{"compound": "SrH2S2", "system": "2D slab, bilayer, 180° twist, H on top of S", "method": "r2SCAN+D3(BJ)", "adhesion energy between the two layers [J m⁻²]": 0.199}